At the r²SCAN+rVV10 level, CH$_{6}$Br$_{3}$HgP (P1) shows a computed VBM–CBM gap of 2.7 eV.
According to r²SCAN+rVV10, F$_{24}$IIn$_{4}$KP$_{4}$ (I4) has a formation energy of -2.6 eV atom⁻¹.
At the DFT (r2SCAN) level, AlCdLaY (F$\bar{4}$3m) shows a λ$_{ep}$ of 0.374 and an electron mean free path λ (300 K) of 5.132 nm.
According to hybrid DFT (HSE06), BeGa$_{2}$Te$_{4}$ (I$\bar{4}$) has a computed VBM–CBM gap of 1.6 eV.
At the r²SCAN+rVV10 level, Ge$_{2}$PtS$_{2}$Te$_{2}$ (C2/m) shows a germanium electric field gradient (V$_{zz}$) of -10.2 ×10²¹ V/m², a germanium electric field gradient (EFG) asymmetry parameter of 0.28, a magnitude of C$_{Q}$(Ge) of 48.3 MHz, a highest nuclear quadrupole resonance frequency of germanium of 7.99 MHz, a tellurium electric field gradient (V$_{zz}$) of 19.2 ×10²¹ V/m² and a tellurium electric field gradient (EFG) asymmetry parameter of 0.94.
According to DFT (r2SCAN), AuZnZr$_{4}$ (P4/mmm) has a formation energy of -0.3 eV atom⁻¹.
At the r²SCAN with spin–orbit coupling level, mobile electrons in AuKSe (Cmcm) shows a maximum power factor divided by relaxation time at 300 K of 8.3 ×10¹⁰ W/(m K² s), a maximum power factor divided by relaxation time at 600 K of 32 ×10¹⁰ W/(m K² s) and a maximum power factor divided by relaxation time at 900 K of 62 ×10¹⁰ W/(m K² s).
According to DFT (r2SCAN), EuPS$_{3}$ (P2$_{1}$/c) (at 300 K) has a median mean free path of heat-carrying phonons of 55 nm, a median v$_{g}$ (heat carriers) of 2.1 km s⁻¹ and a κ-weighted median phonon relaxation time of 23 ps.
According to DFT (r2SCAN), the (102) surface of ZnIn2SiN4 (I-42m) has a surface ionization potential of 5.3 eV.
At the DFT (r2SCAN) level, Cl$_{6}$InLi$_{2}$Na (R3) shows an E(VB) − E(VB−1) of 0.00 eV.
According to DFT (r2SCAN), potassium ozonide (I4/mcm) has a shear modulus of 11 GPa and an elastic modulus (E) of 28 GPa.
At the DFT (r2SCAN) level, CuH$_{4}$O$_{12}$S$_{2}$Tb$_{2}$ (P2$_{1}$/c) (remark: 4f levels left out) shows an energy above the convex hull of 0.0 meV atom⁻¹, a calculated density of 4.80 g/cc and a net magnetic moment excluding 4f moments of 0.00 μB per formula unit.
According to DFT (r2SCAN), BNi$_{2}$RhY (P4/mmm) has a first-neighbor distance r(Ni–B) of 2.01 Å, a first-neighbor distance r(Rh–B) of 2.07 Å and a first-neighbor distance r(Y–Rh) of 2.84 Å.
At the DFT (r2SCAN) level, BaCr$_{4}$S$_{7}$ (P2$_{1}$/c) shows a computed VBM–CBM gap of 1.0 eV.
At the hybrid DFT (HSE06) level, CsAlF$_{4}$·2H$_{2}$O (C2/c) shows a computed VBM–CBM gap of 8.6 eV.
According to rigid-ion Morse (force field), the (101) surface of rutile SnO2 (P42/mnm) (8.0 Å film) has a γ$_{surf}$ of 2.0 J/m2.